First-principles data

Task: estimate the DFT-r2SCAN result for orthorhombic LaPdIn4 [Cmcm, #63].
Answer: unscreened free-electron (Drude) plasma energy 4.15 eV, minimum unscreened plasma energy over polarizations 3.41 eV, first (lowest) plasmon energy 11.96 eV, localized surface plasmon resonance quality factor −ε_1/ε_2 at 633 nm 0.46, percentage of solar radiation absorbed by an opaque slab 34 % and daylight transmission at 10 nm thickness 22 %

Task: estimate the DFT-r2SCAN result for rhombohedral LaRhPd2Al4 [R-3m, #166].
Answer: unscreened free-electron (Drude) plasma energy 4.31 eV, minimum unscreened plasma energy over polarizations 3.08 eV, first (lowest) plasmon energy 15.16 eV, localized surface plasmon resonance quality factor −ε_1/ε_2 at 633 nm 0.29, percentage of solar radiation absorbed by an opaque slab 41 % and daylight transmission at 10 nm thickness 36 %

Q: What does DFT-r2SCAN give for orthorhombic TiNb2Sb [Ama2, #40]?
A: The unscreened free-electron (Drude) plasma energy is 3.07 eV, the first (lowest) plasmon energy is 19.59 eV, the percentage of solar radiation absorbed by an opaque slab is 41 %, the daylight transmission at 10 nm thickness is 18 %, the width of the photon-energy range with hyperbolic dispersion is 0.00 eV and the average imaginary part of the interband relative permittivity (800–2500 nm) is 41.

Task: estimate the r2SCAN+rVV10 result for orthorhombic BaRh2Bi2 [Fddd, #70].
Answer: unscreened free-electron (Drude) plasma energy 2.15 eV, minimum unscreened plasma energy over polarizations 1.95 eV, first (lowest) plasmon energy 10.81 eV, localized surface plasmon resonance quality factor −ε_1/ε_2 at 633 nm 0.01, percentage of solar radiation absorbed by an opaque slab 51 % and daylight transmission at 10 nm thickness 37 %

Task: estimate the DFT-r2SCAN result for Ta7Ir [Pm-3].
Answer: unscreened free-electron (Drude) plasma energy 3.85 eV, first (lowest) plasmon energy 22.84 eV, percentage of solar radiation absorbed by an opaque slab 37 %, daylight transmission at 10 nm thickness 14 % and average imaginary part of the interband relative permittivity (800–2500 nm) 52

Q: What does DFT-r2SCAN give for Ag6AuIn [P4/mmm]?
A: The unscreened free-electron (Drude) plasma energy is 7.72 eV, the minimum unscreened plasma energy over polarizations is 7.56 eV, the localized surface plasmon resonance quality factor −ε_1/ε_2 at 633 nm is 3.2, the percentage of solar radiation absorbed by an opaque slab is 13 %, the daylight transmission at 10 nm thickness is 42 % and the width of the photon-energy range with hyperbolic dispersion is 0.00 eV.

Q: What does DFT-r2SCAN give for tetragonal YRhAu2 [I-4m2, #119]?
A: The unscreened free-electron (Drude) plasma energy is 4.29 eV, the minimum unscreened plasma energy over polarizations is 3.96 eV, the first (lowest) plasmon energy is 11.17 eV, the percentage of solar radiation absorbed by an opaque slab is 46 %, the daylight transmission at 10 nm thickness is 20 % and the width of the photon-energy range with hyperbolic dispersion is 0.00 eV.

Task: estimate the DFT-r2SCAN result for tetragonal La2ScMgO [P4/mmm, #123].
Answer: unscreened free-electron (Drude) plasma energy 3.06 eV, minimum unscreened plasma energy over polarizations 2.97 eV, localized surface plasmon resonance quality factor −ε_1/ε_2 at 633 nm 0.19, percentage of solar radiation absorbed by an opaque slab 43 % and daylight transmission at 10 nm thickness 27 %

Task: estimate the DFT-r2SCAN result for Ba2Pd2Zn3 [C2/m].
Answer: unscreened free-electron (Drude) plasma energy 3.63 eV, minimum unscreened plasma energy over polarizations 3.07 eV, first (lowest) plasmon energy 8.27 eV, localized surface plasmon resonance quality factor −ε_1/ε_2 at 633 nm 0.57, percentage of solar radiation absorbed by an opaque slab 41 % and daylight transmission at 10 nm thickness 39 %

Q: What does DFT-r2SCAN give for trigonal PtAuIn2 [P-3m1, #164]?
A: The unscreened free-electron (Drude) plasma energy is 7.28 eV, the minimum unscreened plasma energy over polarizations is 5.37 eV, the first (lowest) plasmon energy is 11.15 eV, the localized surface plasmon resonance quality factor −ε_1/ε_2 at 633 nm is 1.0, the percentage of solar radiation absorbed by an opaque slab is 30 % and the daylight transmission at 10 nm thickness is 38 %.

Task: estimate the DFT-r2SCAN result for ZrTiCo4 [F-43m].
Answer: unscreened free-electron (Drude) plasma energy 3.27 eV, first (lowest) plasmon energy 9.81 eV, localized surface plasmon resonance quality factor −ε_1/ε_2 at 633 nm 0.13, percentage of solar radiation absorbed by an opaque slab 37 %, daylight transmission at 10 nm thickness 18 % and average imaginary part of the interband relative permittivity (800–2500 nm) 57

Q: What does DFT-r2SCAN give for monoclinic Ca2Cu3Si [Cm, #8]?
A: The unscreened free-electron (Drude) plasma energy is 2.94 eV, the minimum unscreened plasma energy over polarizations is 2.21 eV, the first (lowest) plasmon energy is 12.53 eV, the localized surface plasmon resonance quality factor −ε_1/ε_2 at 633 nm is 0.13, the percentage of solar radiation absorbed by an opaque slab is 42 % and the daylight transmission at 10 nm thickness is 25 %.

Q: What does DFT-r2SCAN give for Sr3IrCu [Pmmn]?
A: The unscreened free-electron (Drude) plasma energy is 2.42 eV, the minimum unscreened plasma energy over polarizations is 1.95 eV, the first (lowest) plasmon energy is 6.62 eV, the percentage of solar radiation absorbed by an opaque slab is 50 %, the daylight transmission at 10 nm thickness is 37 % and the width of the photon-energy range with hyperbolic dispersion is 0.00 eV.

Task: estimate the DFT-r2SCAN result for tetragonal V4ReRu [P4/mmm, #123].
Answer: unscreened free-electron (Drude) plasma energy 5.39 eV, minimum unscreened plasma energy over polarizations 4.81 eV, first (lowest) plasmon energy 12.11 eV, percentage of solar radiation absorbed by an opaque slab 38 %, daylight transmission at 10 nm thickness 12 % and width of the photon-energy range with hyperbolic dispersion 0.00 eV

Task: estimate the r2SCAN+rVV10 result for monoclinic Ba3Ni2Sb4 [C2/m, #12].
Answer: unscreened free-electron (Drude) plasma energy 2.77 eV, minimum unscreened plasma energy over polarizations 1.13 eV, first (lowest) plasmon energy 11.33 eV, percentage of solar radiation absorbed by an opaque slab 60 %, daylight transmission at 10 nm thickness 46 % and width of the photon-energy range with hyperbolic dispersion 0.24 eV

Task: estimate the DFT-r2SCAN result for tetragonal PtSeCl [P42/mmc, #131].
Answer: unscreened free-electron (Drude) plasma energy 4.81 eV, minimum unscreened plasma energy over polarizations 0.96 eV, first (lowest) plasmon energy 6.20 eV, interband absorption edge 0.56 eV and percentage of solar radiation absorbed by an opaque slab 53 %

Q: What does DFT-r2SCAN give for hexagonal HfRuGa [P-62m, #189]?
A: The unscreened free-electron (Drude) plasma energy is 2.28 eV, the minimum unscreened plasma energy over polarizations is 1.57 eV, the first (lowest) plasmon energy is 20.18 eV, the percentage of solar radiation absorbed by an opaque slab is 48 %, the daylight transmission at 10 nm thickness is 21 % and the width of the photon-energy range with hyperbolic dispersion is 0.06 eV.

Q: What does DFT-r2SCAN give for BaMgPt2In [I-4m2]?
A: The unscreened free-electron (Drude) plasma energy is 4.70 eV, the minimum unscreened plasma energy over polarizations is 4.62 eV, the first (lowest) plasmon energy is 10.99 eV, the localized surface plasmon resonance quality factor −ε_1/ε_2 at 633 nm is 0.44, the percentage of solar radiation absorbed by an opaque slab is 40 % and the daylight transmission at 10 nm thickness is 43 %.

Task: estimate the DFT-r2SCAN result for orthorhombic Zr3RhC [Cmcm, #63].
Answer: unscreened free-electron (Drude) plasma energy 2.82 eV, minimum unscreened plasma energy over polarizations 2.17 eV, first (lowest) plasmon energy 14.71 eV, localized surface plasmon resonance quality factor −ε_1/ε_2 at 633 nm 0.05, percentage of solar radiation absorbed by an opaque slab 43 % and daylight transmission at 10 nm thickness 26 %

Task: estimate the DFT-r2SCAN result for Sc4RhIr3 [I4/mmm].
Answer: unscreened free-electron (Drude) plasma energy 3.46 eV, minimum unscreened plasma energy over polarizations 3.41 eV, first (lowest) plasmon energy 11.48 eV, localized surface plasmon resonance quality factor −ε_1/ε_2 at 633 nm 0.78, percentage of solar radiation absorbed by an opaque slab 38 % and daylight transmission at 10 nm thickness 43 %

Task: estimate the DFT-r2SCAN result for rhombohedral B13C2 [R-3m, #166].
Answer: unscreened free-electron (Drude) plasma energy 3.23 eV, minimum unscreened plasma energy over polarizations 2.68 eV, first (lowest) plasmon energy 2.06 eV, width of the transparency window above the plasmon 2.23 eV, percentage of solar radiation absorbed by an opaque slab 65 % and daylight transmission at 10 nm thickness 90 %

Q: What does DFT-r2SCAN give for Ti3Al5 [P4/mmm]?
A: The unscreened free-electron (Drude) plasma energy is 2.81 eV, the minimum unscreened plasma energy over polarizations is 2.31 eV, the first (lowest) plasmon energy is 16.67 eV, the localized surface plasmon resonance quality factor −ε_1/ε_2 at 633 nm is 0.00, the percentage of solar radiation absorbed by an opaque slab is 42 % and the daylight transmission at 10 nm thickness is 22 %.

Q: What does DFT-r2SCAN give for tetragonal ZrAu8 [I4/mmm, #139]?
A: The unscreened free-electron (Drude) plasma energy is 4.45 eV, the minimum unscreened plasma energy over polarizations is 4.19 eV, the first (lowest) plasmon energy is 10.70 eV, the localized surface plasmon resonance quality factor −ε_1/ε_2 at 633 nm is 0.67, the percentage of solar radiation absorbed by an opaque slab is 37 % and the daylight transmission at 10 nm thickness is 40 %.

Task: estimate the DFT-r2SCAN result for BiOTeSe2 [P4/nmm].
Answer: unscreened free-electron (Drude) plasma energy 5.94 eV, minimum unscreened plasma energy over polarizations 0.19 eV, first (lowest) plasmon energy 7.03 eV, percentage of solar radiation absorbed by an opaque slab 41 % and width of the photon-energy range with hyperbolic dispersion 1.05 eV

Q: What does DFT-r2SCAN give for orthorhombic SrCaMg6 [Amm2, #38]?
A: The unscreened free-electron (Drude) plasma energy is 4.53 eV, the minimum unscreened plasma energy over polarizations is 4.30 eV, the first (lowest) plasmon energy is 9.90 eV, the localized surface plasmon resonance quality factor −ε_1/ε_2 at 633 nm is 2.1, the percentage of solar radiation absorbed by an opaque slab is 19 % and the daylight transmission at 10 nm thickness is 41 %.

Q: What does r2SCAN+rVV10 give for tetragonal BaRhGe [P4/nmm, #129]?
A: The unscreened free-electron (Drude) plasma energy is 2.47 eV, the minimum unscreened plasma energy over polarizations is 1.63 eV, the first (lowest) plasmon energy is 10.51 eV, the localized surface plasmon resonance quality factor −ε_1/ε_2 at 633 nm is 0.09, the percentage of solar radiation absorbed by an opaque slab is 53 % and the daylight transmission at 10 nm thickness is 45 %.

Task: estimate the DFT-r2SCAN result for tetragonal Pt8In2Sb [P4/mmm, #123].
Answer: unscreened free-electron (Drude) plasma energy 3.28 eV, minimum unscreened plasma energy over polarizations 3.19 eV, first (lowest) plasmon energy 22.40 eV, localized surface plasmon resonance quality factor −ε_1/ε_2 at 633 nm 0.32, percentage of solar radiation absorbed by an opaque slab 35 % and daylight transmission at 10 nm thickness 15 %

Q: What does DFT-r2SCAN give for Y4NiAg [F-43m]?
A: The unscreened free-electron (Drude) plasma energy is 1.05 eV, the first (lowest) plasmon energy is 12.30 eV, the percentage of solar radiation absorbed by an opaque slab is 42 %, the daylight transmission at 10 nm thickness is 21 % and the average imaginary part of the interband relative permittivity (800–2500 nm) is 37.

Q: What does DFT-r2SCAN give for orthorhombic Y3Ag4Ga4 [Immm, #71]?
A: The unscreened free-electron (Drude) plasma energy is 4.20 eV, the minimum unscreened plasma energy over polarizations is 2.66 eV, the first (lowest) plasmon energy is 12.57 eV, the localized surface plasmon resonance quality factor −ε_1/ε_2 at 633 nm is 0.36, the percentage of solar radiation absorbed by an opaque slab is 41 % and the daylight transmission at 10 nm thickness is 40 %.

Q: What does r2SCAN+rVV10 give for hexagonal SrPtSb [P-6m2, #187]?
A: The unscreened free-electron (Drude) plasma energy is 4.53 eV, the minimum unscreened plasma energy over polarizations is 0.92 eV, the first (lowest) plasmon energy is 3.30 eV, the width of the transparency window above the plasmon is 0.00 eV, the localized surface plasmon resonance quality factor −ε_1/ε_2 at 633 nm is 0.77 and the percentage of solar radiation absorbed by an opaque slab is 50 %.

Q: What does r2SCAN+rVV10 give for rhombohedral BaYTe2 [R-3m, #166]?
A: The unscreened free-electron (Drude) plasma energy is 3.83 eV, the minimum unscreened plasma energy over polarizations is 3.54 eV, the first (lowest) plasmon energy is 1.57 eV, the width of the transparency window above the plasmon is 0.00 eV, the percentage of solar radiation absorbed by an opaque slab is 63 % and the daylight transmission at 10 nm thickness is 88 %.

Task: estimate the DFT-r2SCAN result for B2 LiMg [Pm-3m, #221].
Answer: unscreened free-electron (Drude) plasma energy 7.26 eV, first (lowest) plasmon energy 9.98 eV, localized surface plasmon resonance quality factor −ε_1/ε_2 at 633 nm 0.98, percentage of solar radiation absorbed by an opaque slab 22 %, daylight transmission at 10 nm thickness 29 % and average imaginary part of the interband relative permittivity (800–2500 nm) 8.9